DFT results

Calculations on Mg₂FeAsO₆ (space group R3, No. 146) with r2SCAN+U yield a Neel temperature of 7.2 K, a mean field temperature of 19 K and a Curie Weiss temperature of -51 K.